Simulation summary

| formula | symmetry | theory | result |
|---|---|---|---|
| Hg4SSeTe2 | Amm2 | HSE06 | unit cell volume 502.8 Å³; number of atoms in the cell 16 |
| BeLi2SiTe4 | No. 82 | r²SCAN | volume of the conventional unit cell (16 atoms) 441.0 Å³ |